Simulation summary

| formula | symmetry | functional | states at the Fermi level [per eV per atom] |
|---|---|---|---|
| C2Mn5 | C2/c, #15 | DFT (r2SCAN) | 0.37 |
| As3Mn2 | R-3c, #167 | DFT (r2SCAN) | 0.35 |
| Al12Mg16W | R3m, #160 | DFT (r2SCAN) | 0.35 |
| CoFe6Pd12 | R-3, #148 | DFT (r2SCAN) | 0.63 |
| MgNi4Zn8 | I4/mmm, #139 | DFT (r2SCAN) | 0.38 |
| Ba2Ga2Zn | C2/m, #12 | DFT (r2SCAN) | 0.69 |
| C2CuInTi4 | P-6m2, #187 | DFT (r2SCAN) | 0.50 |
| GaGe2La8 | C2/m, #12 | DFT (r2SCAN) | 0.88 |
| BiSb2Sn | P4/mmm, #123 | r2SCAN+rVV10 | 0.52 |
| Nb8Pt | I4/mmm, #139 | DFT (r2SCAN) | 0.78 |
| AuNbTi2 | P4/mmm, #123 | DFT (r2SCAN) | 1.08 |
| Co5Si | C2/m | DFT (r2SCAN) | 0.65 |
| Sc6Si2BiSe3 | C2/m | DFT (r2SCAN) | 0.24 |
| CuFeRb2Se4 | Fddd, #70 | r2SCAN+rVV10 | 0.23 |
| Pd3VTe8 | C2/m | r2SCAN+rVV10 | 0.47 |
| RhPtCuSn | F-43m | DFT (r2SCAN) | 0.67 |
| Pd4Ti5V | P4/mmm, #123 | DFT (r2SCAN) | 0.87 |
| CoHf2 | Fd-3m, #227 | DFT (r2SCAN) | 0.80 |
| Cd11Np | Pm-3m, #221 | DFT (r2SCAN) | 0.28 |
| Ag2Au8Pd | C2/m, #12 | DFT (r2SCAN) | 0.28 |
| Ca3PtSn5 | P-62m, #189 | DFT (r2SCAN) | 0.37 |
| F12K3Mn4 | Im-3m, #229 | r2SCAN+U | 0.15 |
| NaPd2PtSi2 | Imm2, #44 | DFT (r2SCAN) | 0.22 |
| Ag2Al3Ga2 | P-1, #2 | DFT (r2SCAN) | 0.32 |